Q: What does HSE06 with spin–orbit coupling give for p-type conduction in lanthanum yttrium oxide (space group P21/m, monoclinic)?
A: The Seebeck coefficient at 900 K and a carrier concentration of 1e+18 cm⁻³ is 822 uV/K, the Seebeck coefficient at 900 K and a carrier concentration of 1e+19 cm⁻³ is 623 uV/K, the Seebeck coefficient at 900 K and a carrier concentration of 1e+20 cm⁻³ is 425 uV/K and the Seebeck coefficient at 900 K and a carrier concentration of 1e+21 cm⁻³ is 227 uV/K.

Task: estimate the r2SCAN with spin–orbit coupling result for electrons as charge carriers in SrMg5Sb4 (space group P-3m1, trigonal) (remark: The undoped crystal's own electrons and holes change the coefficient by 10 μV/K or more up to 10¹⁹ per cm³ at 900 K, and the second set's often at heavier doping and lower temperature too. Those values hang on the gap, and on giving electrons and holes the same relaxation time. r2SCAN usually makes a gap too narrow. HSE06 gives these bands a gap of 0.71 eV).
Answer: Seebeck coefficient at 900 K and a carrier concentration of 1e+18 cm⁻³ -311 uV/K, Seebeck coefficient at 900 K and a carrier concentration of 1e+19 cm⁻³ -418 uV/K, Seebeck coefficient at 900 K and a carrier concentration of 1e+20 cm⁻³ -235 uV/K and Seebeck coefficient at 900 K and a carrier concentration of 1e+21 cm⁻³ -67 uV/K

Task: estimate the r2SCAN with spin–orbit coupling result for p-type conduction in CaZr4O9 (space group C2/m, monoclinic).
Answer: Seebeck coefficient at 900 K and a carrier concentration of 1e+18 cm⁻³ 815 uV/K, Seebeck coefficient at 900 K and a carrier concentration of 1e+19 cm⁻³ 617 uV/K, Seebeck coefficient at 900 K and a carrier concentration of 1e+20 cm⁻³ 420 uV/K and Seebeck coefficient at 900 K and a carrier concentration of 1e+21 cm⁻³ 236 uV/K

Q: What does r2SCAN with spin–orbit coupling give for p-type conduction in zinc-blende gallium(III) arsenide (remark: The undoped crystal's own electrons and holes change the coefficient by 10 μV/K or more up to 10¹⁸ per cm³ at 900 K, and the second set's often at heavier doping and lower temperature too. Those values hang on the gap, and on giving electrons and holes the same relaxation time. r2SCAN usually makes a gap too narrow. HSE06 gives these bands a gap of 1.26 eV)?
A: The Seebeck coefficient at 900 K and a carrier concentration of 1e+18 cm⁻³ is 596 uV/K, the Seebeck coefficient at 900 K and a carrier concentration of 1e+19 cm⁻³ is 425 uV/K, the Seebeck coefficient at 900 K and a carrier concentration of 1e+20 cm⁻³ is 241 uV/K and the Seebeck coefficient at 900 K and a carrier concentration of 1e+21 cm⁻³ is 105 uV/K.